Calculated properties

SrPbLa8Si6O26 in P3
functional: HSE06
calculated minimum vertical gap between the valence and conduction bands: 6.14 eV